- HfTi₂AlN in Cmcm: PBEsol+DMFT largest lasting moment of a d shell in the paramagnet 0.118 μB, largest instantaneous moment of a d shell 1.586 μB, mass enhancement of the quasiparticles 1.144
- NiRhPdGa in F4̄3m, biaxial ε_∥ = +1%, (001) plane: PBEsol+DMFT largest lasting moment of a d shell in the paramagnet 0.725 μB, largest instantaneous moment of a d shell 1.166 μB
- Cu₃VS₂Te₂ in Cmm2: PBEsol+DMFT largest lasting moment of a d shell in the paramagnet 0.078 μB, largest instantaneous moment of a d shell 1.797 μB
- NiAu5 in Cmmm: PBEsol+DMFT largest lasting moment of a d shell in the paramagnet 0.526 μB, largest instantaneous moment of a d shell 1.009 μB, mass enhancement of the quasiparticles 2.086
- MnAg₅Al in P4/mmm: PBEsol+DMFT largest lasting moment of a d shell in the paramagnet 3.851 μB, largest instantaneous moment of a d shell 3.907 μB
- Zr₆FeAl₂ in P6̄2m: PBEsol+DMFT largest lasting moment of a d shell in the paramagnet 0.186 μB, largest instantaneous moment of a d shell 1.766 μB, mass enhancement of the quasiparticles 1.048
- Co4N in Pm-3m: PBEsol+DMFT largest lasting moment of a d shell in the paramagnet 1.727 μB, largest instantaneous moment of a d shell 1.916 μB
- ZrCo₆P₄ in P6̄m2, biaxial ε_∥ = +1.2%, (101̄0) plane: PBEsol+DMFT largest lasting moment of a d shell in the paramagnet 0.201 μB, largest instantaneous moment of a d shell 1.385 μB, mass enhancement of the quasiparticles 1.393
- CaYRh2 in Cmmm: PBEsol+DMFT largest lasting moment of a d shell in the paramagnet 0.037 μB, largest instantaneous moment of a d shell 1.086 μB, mass enhancement of the quasiparticles 1.065
- Rh₇Sn in Fm3̄m: PBEsol+DMFT largest lasting moment of a d shell in the paramagnet 0.153 μB, largest instantaneous moment of a d shell 1.348 μB, mass enhancement of the quasiparticles 1.217
- Ni₇CuN₂ in P4/mmm: PBEsol+DMFT largest lasting moment of a d shell in the paramagnet 0.767 μB, largest instantaneous moment of a d shell 1.078 μB
- AgCo₂AlTe₄ in I4̄2m: PBEsol+DMFT (remark: not the ground state) largest lasting moment of a d shell in the paramagnet 1.091 μB, largest instantaneous moment of a d shell 1.687 μB, mass enhancement of the quasiparticles 2.585